First-principles data

crystal & symmetry & functional & result \\
\hline
CuUI6 & C2 & r2SCAN+rVV10 shifted to the HSE06 gap & refractive index for 589 nm light polarised at an angle of 10° to the a-axis 2.28; principal refractive index at 589 nm (axis inclined 20° to c) 2.62; refractive index n along [010] at λ = 589 nm 2.68 \\
monoclinic C$_4$H$_5$ClN$_2$O$_4$ & P2$_1$/c, #14 & r2SCAN+rVV10 shifted to the HSE06 gap & refractive index for 589 nm light polarised at an angle of 53° to the a-axis 1.56; refractive index n along [010] at λ = 589 nm 1.78; principal refractive index at 589 nm (axis inclined 36° to c) 1.81 \\
C6H8N2O2S2 & P21/c & r2SCAN+rVV10 shifted to the HSE06 gap & refractive index for 589 nm light polarised at an angle of 3° to the a-axis 1.71; refractive index at 589 nm for light polarized nearly perpendicular to the ab plane 1.86; refractive index n along [010] at λ = 589 nm 1.95 \\
monoclinic NpNa$_4$O$_4$ & C2/m, #12 & r2SCAN shifted to the HSE06 gap & principal refractive index at 589 nm (axis inclined 19° to c) 1.77; RI at 589 nm (vibration direction 5° from b) 1.85; refractive index for 589 nm light polarised at an angle of 51° to the a-axis 1.95 \\
trigonal SnTlCsCl$_6$ & P312, #149 & r2SCAN+rVV10 shifted to the HSE06 gap & ordinary-ray index of refraction at a wavelength of 589 nm 1.75; refractive index for 589 nm light polarised parallel to the c-axis 1.71 \\
monoclinic VNp$_2$Na$_3$N$_6$ & C2/m, #12 & r2SCAN shifted to the HSE06 gap & a-axis refractive index at 589 nm 1.37; refractive index n along [010] at λ = 589 nm 1.37; n(589 nm, E ⊥ ab) 2.36 \\
triclinic SrCaFeP$_2$O$_8$ & P-1, #2 & r2SCAN+U shifted to the HSE06 gap & RI at 589 nm (vibration direction 9° from b) 1.70; principal refractive index at 589 nm (axis inclined 38° to c) 1.71; refractive index for 589 nm light polarised at an angle of 51° to the a-axis 1.72 \\
triclinic CaFeVP$_4$O$_{14}$ & P1, #1 & r2SCAN+U shifted to the HSE06 gap & RI at 589 nm (vibration direction 47° from b) 1.71; principal refractive index at 589 nm (axis inclined 32° to c) 1.77; refractive index for 589 nm light polarised at an angle of 40° to the a-axis 1.79 \\
monoclinic Hg$_2$Ag$_2$Te$_3$O$_{12}$ & P2$_1$/c, #14 & r2SCAN shifted to the HSE06 gap & refractive index at 589 nm for light polarized nearly perpendicular to the ab plane 2.17; refractive index n along [010] at λ = 589 nm 2.18; refractive index for 589 nm light polarised at an angle of 5° to the a-axis 2.29 \\
monoclinic CrSrNaO$_4$ & P2$_1$/m, #11 & r2SCAN+U shifted to the HSE06 gap & refractive index n along [010] at λ = 589 nm 1.81; refractive index for 589 nm light polarised at an angle of 16° to the a-axis 1.89; principal refractive index at 589 nm (axis inclined 36° to c) 1.97 \\
hexagonal AuNaRbH$_3$ & P6$_3$/mmc, #194 & r2SCAN shifted to the HSE06 gap & ordinary-ray index of refraction at a wavelength of 589 nm 2.12; refractive index for 589 nm light polarised parallel to the c-axis 1.90 \\
trigonal TbSrKBr$_6$ & P-31c, #163 & r2SCAN+rVV10 shifted to the HSE06 gap & ordinary-ray index of refraction at a wavelength of 589 nm 1.77; refractive index for 589 nm light polarised parallel to the c-axis 1.75 \\